Computed values

MgRu2O6 (space group P321) | r2SCAN meta-GGA | dNN(Ru–O) 1.92 Å | dNN(Mg–O) 2.01 Å
Ti3Fe (space group Immm) | r2SCAN meta-GGA | dNN(Ti–Fe) 2.48 Å
NpMn2 (space group Fd-3m) | r2SCAN meta-GGA | minimum Mn–Mn interatomic distance 2.63 Å | dNN(Np–Mn) 3.09 Å
RbLaHg2Br8 (space group P-1) | r²SCAN+rVV10 | dNN(Hg–Br) 2.52 Å | dNN(La–Br) 2.92 Å | dNN(Rb–Br) 3.45 Å
Na5CuF8 (space group Cmmm) | r2SCAN meta-GGA | dNN(Cu–F) 1.89 Å | dNN(Na–F) 2.19 Å
NbVPt4 (space group Pmmm) | r2SCAN meta-GGA | minimum Pt–Pt interatomic distance 2.69 Å | dNN(V–Pt) 2.75 Å | minimum Nb–Nb interatomic distance 2.77 Å
MgGaBi2 (space group P4/mmm) | r²SCAN+rVV10 | minimum Bi–Bi interatomic distance 3.22 Å | dNN(Mg–Bi) 3.23 Å | dNN(Ga–Bi) 3.26 Å
Ta3GaSi (space group Cmmm) | r2SCAN meta-GGA | minimum Si–Si interatomic distance 2.41 Å | minimum Ga–Ga interatomic distance 2.42 Å | dNN(Ta–Si) 2.55 Å | dNN(Ta–Ga) 2.63 Å